{"formula": "Au₃SbSr₂", "sg": "Fmmm, #69", "xc": "DFT (r2SCAN)", "ε″ (interband, 0.5 eV)": 12, "ε″ (interband, 0.75 eV)": 21, "ε″ (interband, 1 eV)": 22, "ε″ (interband, 1.25 eV)": 22, "ε″ (interband, 1.5 eV)": 20, "ε″ (interband, 2 eV)": 14}
{"formula": "BBr₂Cl₃Sc₄", "sg": "C2/m, #12", "xc": "DFT (r2SCAN)", "ε″ (interband, 0.5 eV)": 4.8, "ε″ (interband, 0.75 eV)": 0.62, "ε″ (interband, 1 eV)": 0.53, "ε″ (interband, 1.25 eV)": 0.79, "ε″ (interband, 1.5 eV)": 2.7, "ε″ (interband, 2 eV)": 7.7}
{"formula": "AuIr₂Y₄", "sg": "R3̄m, #166", "xc": "DFT (r2SCAN)", "ε″ (interband, 0.5 eV)": 38, "ε″ (interband, 0.75 eV)": 28, "ε″ (interband, 1 eV)": 24, "ε″ (interband, 1.25 eV)": 20, "ε″ (interband, 1.5 eV)": 19, "ε″ (interband, 2 eV)": 17}
{"formula": "BaGeIrSn", "sg": "P4/nmm, #129", "xc": "DFT (r2SCAN)", "ε″ (interband, 3 eV)": 8.5, "ε″ (interband, 5 eV)": 6.1}
{"formula": "ScMgAu2", "sg": "Fm-3m", "xc": "DFT (r2SCAN)", "ε″ (interband, 0.5 eV)": 105, "ε″ (interband, 0.75 eV)": 39, "ε″ (interband, 1 eV)": 14, "ε″ (interband, 1.25 eV)": 7.5, "ε″ (interband, 1.5 eV)": 5.1, "ε″ (interband, 2 eV)": 5.2}
{"formula": "GaRuSrZn₂", "sg": "P4/mmm, #123", "xc": "DFT (r2SCAN)", "ε″ (interband, 0.5 eV)": 9.3, "ε″ (interband, 0.75 eV)": 7.8, "ε″ (interband, 1 eV)": 4.0, "ε″ (interband, 1.25 eV)": 3.1, "ε″ (interband, 1.5 eV)": 3.1, "ε″ (interband, 2 eV)": 5.3}
{"formula": "Ca5Ag2Sn5", "sg": "C2/m", "xc": "DFT (r2SCAN)", "ε″ (interband, 0.5 eV)": 37, "ε″ (interband, 0.75 eV)": 24, "ε″ (interband, 1 eV)": 22, "ε″ (interband, 1.25 eV)": 15, "ε″ (interband, 1.5 eV)": 10, "ε″ (interband, 2 eV)": 15}
{"formula": "Pt₂RhW", "sg": "Pmmn, #59", "xc": "DFT (r2SCAN)", "ε″ (interband, 0.5 eV)": 62, "ε″ (interband, 0.75 eV)": 58, "ε″ (interband, 1 eV)": 47, "ε″ (interband, 1.25 eV)": 38, "ε″ (interband, 1.5 eV)": 31, "ε″ (interband, 2 eV)": 45}
{"formula": "Co₂MgNb₂", "sg": "P4/mbm, #127", "xc": "DFT (r2SCAN)", "ε″ (interband, 0.5 eV)": 62, "ε″ (interband, 0.75 eV)": 41, "ε″ (interband, 1 eV)": 36, "ε″ (interband, 1.25 eV)": 34, "ε″ (interband, 1.5 eV)": 32, "ε″ (interband, 2 eV)": 28}
{"formula": "AuNbRhTi", "sg": "P4mm, #99", "xc": "DFT (r2SCAN)", "ε″ (interband, 3 eV)": 16, "ε″ (interband, 5 eV)": 10}
{"formula": "Au₄Th₃", "sg": "R3̄, #148", "xc": "DFT (r2SCAN)", "ε″ (interband, 0.5 eV)": 105, "ε″ (interband, 0.75 eV)": 71, "ε″ (interband, 1 eV)": 48, "ε″ (interband, 1.25 eV)": 38, "ε″ (interband, 1.5 eV)": 28, "ε″ (interband, 2 eV)": 17}
{"formula": "AlCuPdPt", "sg": "F4̄3m, #216", "xc": "DFT (r2SCAN)", "ε″ (interband, 3 eV)": 8.4, "ε″ (interband, 5 eV)": 5.0}
{"formula": "Bi₂PdPt₂", "sg": "R3̄m, #166", "xc": "DFT (r2SCAN)", "ε″ (interband, 0.5 eV)": 49, "ε″ (interband, 0.75 eV)": 56, "ε″ (interband, 1 eV)": 38, "ε″ (interband, 1.25 eV)": 31, "ε″ (interband, 1.5 eV)": 23, "ε″ (interband, 2 eV)": 17}
{"formula": "Y8PtIn2", "sg": "C2/m", "xc": "DFT (r2SCAN)", "ε″ (interband, 0.5 eV)": 56, "ε″ (interband, 0.75 eV)": 41, "ε″ (interband, 1 eV)": 36, "ε″ (interband, 1.25 eV)": 28, "ε″ (interband, 1.5 eV)": 25, "ε″ (interband, 2 eV)": 16}
{"formula": "Au₂Ca₂Ga", "sg": "Immm, #71", "xc": "DFT (r2SCAN)", "ε″ (interband, 3 eV)": 3.3, "ε″ (interband, 5 eV)": 5.4}
{"formula": "Au₇BiIn₂", "sg": "Cmmm, #65", "xc": "DFT (r2SCAN)", "ε″ (interband, 3 eV)": 8.4, "ε″ (interband, 5 eV)": 5.0}